Simulation summary

formula, space group, functional, plasma frequency [eV], rms Fermi velocity [×10⁵ m/s], resistivity times mean free path [×10⁻¹⁶ Ω m²], lowest plasma frequency [eV], highest plasma frequency [eV], resistivity times mean free path along best axis [×10⁻¹⁶ Ω m²]
orthorhombic PtIrNiTi, "Pmmm, no. 47", r²SCAN, 3.85, 4.79, 17.1, 3.22, 4.44, 13.4
monoclinic In4Ag2Ba3, "C2/m, no. 12", r²SCAN, 2.38, 3.19, 32.7, 1.88, 2.81, 24.9
orthorhombic Ag2PtLa5, "Pbam, no. 55", r²SCAN, 2.11, 2.11, 25.2, 1.51, 2.50, 18.2
tetragonal Rh3GeB, "P4/mbm, no. 127", r²SCAN, 1.50, 2.60, 60.4, 1.18, 1.64, 51.7
monoclinic La5Te7, "C2/m, no. 12", r2SCAN+rVV10, 1.60, 4.55, 88.4, 0.75, 2.40, 40.7
Sr5Mg4Zn, P4/mmm, r²SCAN, 4.16, 5.35, 16.8, 4.15, 4.18, 16.7
hexagonal Cr3Ta2Ge, "P6_3/mmc, no. 194", r²SCAN, 2.65, 3.48, 25.8, 2.56, 2.69, 25.7
rhombohedral Ir3Co, "R-3m, no. 166", r²SCAN, 7.83, 5.96, 5.23, 6.21, 8.52, 4.52
Ba3Au2Ga2, Immm, r²SCAN, 2.94, 4.40, 27.0, 2.52, 3.61, 19.4
hexagonal Sn3Zr5Si, "P6_3/mcm, no. 193", r²SCAN, 2.82, 3.65, 23.8, 2.15, 3.82, 14.6
orthorhombic IrNb2Ta3, "Cmmm, no. 65", r²SCAN, 4.80, 5.71, 13.0, 4.40, 5.12, 11.5
tetragonal RhW4Nb5, "P4/mmm, no. 123", r²SCAN, 4.96, 5.19, 11.9, 4.25, 5.28, 10.4